Computed values

According to r2SCAN, SrGeF6 (R-3m) has a conventional cell volume (hexagonal axes, Z = 3) of 297.8 Å³ and a volume per atom of 12.41 Å³.

According to vdW-DF-cx, Y2AuAg3 (P4mm) has a cell volume V (6 atoms) of 123.0 Å³.

According to r2SCAN+D4, Ta6C5 (R-3m) has a volume of the unit cell (hexagonal axes, 33 atoms) of 389.7 Å³.

At the r2SCAN+U level, Ca2Cu6FePt7O24 (P-1) shows a unit cell volume of 418.0 Å³ and a number of atoms in the cell of 40.

According to HSE06+D3, C4H4Br2 (P-1) has a unit cell volume (Z = 2) of 305.4 Å³.

At the r2SCAN+U level, Pb$_2$NiF$_6$ (P4$_2$/ncm) shows a unit cell volume (Z = 4) of 498.6 Å³.

According to r2SCAN, Hf3Ni5 (Cmcm) has a volume of the unit cell (Z = 4) of 457.0 Å³.

At the rigid-ion Morse (force field) level, α-quartz GeO2 (P3121) shows a unit cell volume of 149.6 Å³ and a number of atoms in the cell of 9.